Calculated properties

strained cells' stresses (r²SCAN+rVV10) run on aluminum monoselenide (space group No. 194), temperature: 600, carriers: electrons, doping: 19 finished: AMSET input longitudinal modulus = 56 GPa
strained cells' stresses (r²SCAN+rVV10) run on Sn2SiTe6 (space group No. 15) finished: AMSET input longitudinal modulus = 29 GPa
strained cells' stresses (r²SCAN+rVV10) run on In5As3S3 (space group No. 25) finished: AMSET input longitudinal modulus = 56 GPa
strained cells' stresses (r²SCAN) run on Y2O2(O2) (space group No. 12) finished: AMSET input longitudinal modulus = 214 GPa
strained cells' stresses (r²SCAN) run on cesium gallium phosphide CsGaP2 (space group No. 4), temperature: 900, bands: hse06, carriers: electrons, doping: 19 finished: AMSET input longitudinal modulus = 63 GPa
strained cells' stresses (r²SCAN) run on Ag2MgGeTe4 (space group Pc) finished: AMSET input longitudinal modulus = 59 GPa